Simulation summary

r²SCAN+rVV10 predicts that ReSSe in No. 12 has a volume of the conventional unit cell (Z = 4) of 221.8 Å³ and a volume per atom of 18.48 Å³. r²SCAN+U predicts that Mn2AsO6P in No. 62 has a cell volume V (40 atoms) of 514.0 Å³. GFN1-xTB (tight binding) predicts that AlGa2PAs2 in No. 5 has a cell volume V (24 atoms) of 545.0 Å³. r²SCAN+D4 gives Hg3S2Se in No. 36 a conventional cell volume of 644.7 Å³ and a number of atoms in the cell of 24. DFT (PBEsol) gives Ni2ZrAs2 in No. 164 a volume of the unit cell of 78.62 Å³, a number of formula units Z of 1 and a volume per atom of 15.72 Å³. r²SCAN+rVV10 gives Ga2Ge3Bi5 in I4/mmm a volume of the conventional unit cell of 517.2 Å³ and a number of formula units Z of 2. DFT (r2SCAN) predicts that SnAu4Cu in No. 12 has a cell volume V (12 atoms) of 212.3 Å³. r²SCAN+U predicts that VZrO3 in No. 161 has a cell volume V (hexagonal axes, Z = 6) of 354.3 Å³. r²SCAN+rVV10 gives TiRbCl3 in No. 8 a volume of the unit cell (Z = 8) of 1020 Å³ and a volume per atom of 25.49 Å³. r²SCAN+rVV10 gives SrAl2Te4 in I422 a conventional cell volume of 462.0 Å³, a number of atoms in the cell of 14 and a volume per atom of 33.00 Å³. hybrid DFT (HSE06) predicts that Al2GeS in I-42d has a unit cell volume of 351.6 Å³ and a number of atoms in the cell of 16. DFT (PBEsol) gives PtRe3S4Te4 in No. 160 a unit-cell volume (hexagonal axes) of 817.5 Å³ and a number of formula units Z of 3. DFT (r2SCAN) predicts that TaCr3Ag2S8 in No. 17 has a unit-cell volume of 540.4 Å³ and a number of atoms in the cell of 28. SevenNet-0 (machine-learned potential) predicts that Pd4Nb3Ta in No. 139 has a unit cell volume of 264.9 Å³, a number of atoms in the cell of 16 and a volume per atom of 16.56 Å³. DFT (r2SCAN) gives NiIrGe2 in No. 26 a unit cell volume (Z = 2) of 115.8 Å³. DFT (r2SCAN) gives GaIr5Mg2B2 in No. 127 a unit cell volume (20 atoms) of 258.4 Å³ and a volume per atom of 12.92 Å³. DFT (PBE) predicts that SnPdDy in No. 189 has a cell volume V (9 atoms) of 197.9 Å³. r²SCAN+rVV10 predicts that Ag3PdSr4 in No. 166 has a conventional cell volume (hexagonal axes) of 666.4 Å³ and a number of atoms in the cell of 24. r²SCAN+D4 predicts that titanyl hydroxide in No. 46 has a unit-cell volume (Z = 4) of 206.9 Å³ and a volume per atom of 8.620 Å³. HSEsol predicts that Hg3Mg8CaSe12 in No. 1 has a unit-cell volume of 649.9 Å³, a number of atoms in the cell of 24 and a volume per atom of 27.08 Å³. MACE-MPA-0 (machine-learned potential) gives VNb2TaN4 in No. 156 a volume of the conventional unit cell (Z = 1) of 83.48 Å³. DFT (r2SCAN) predicts that Al4BCP in No. 74 has a volume of the unit cell of 396.8 Å³, a number of atoms in the cell of 28 and a volume per atom of 14.17 Å³. DFT (PBEsol) predicts that NbIn2SbO8 in No. 3 has a unit cell volume of 144.6 Å³ and a number of atoms in the cell of 12. hybrid DFT (HSE06) predicts that Al2HgSe2Te2 in No. 5 has a volume of the unit cell (14 atoms) of 414.0 Å³. DFT (r2SCAN) gives Fe6GaGe in P4/mmm a unit cell volume (8 atoms) of 97.27 Å³ and a volume per atom of 12.16 Å³. DFT (r2SCAN) gives YbSiAs2 in I-42d a conventional cell volume of 374.9 Å³ and a number of atoms in the cell of 16. hybrid DFT (HSE06) predicts that Ca3Te2Se in No. 71 has a cell volume of 364.2 Å³ and a number of formula units Z of 2. DFT (PBEsol) predicts that CoGa2O4 in Fd-3m (remark: not the ground state) has a unit cell volume (Z = 8) of 578.4 Å³. DFT (PBEsol) predicts that Fe2Mn2N in No. 65 has a volume of the conventional unit cell (Z = 2) of 97.78 Å³. rev-vdW-DF2 gives CuAsH4 in Cmmm a conventional cell volume of 107.6 Å³ and a number of formula units Z of 2. DFT (r2SCAN) predicts that pyrite-type cobalt phosphosulfide has a unit cell volume (Z = 4) of 157.9 Å³ and a volume per atom of 13.16 Å³. PET-OMAD-S (machine-learned potential) gives Ag3Nb in No. 225 a volume of the conventional unit cell (Z = 4) of 268.9 Å³.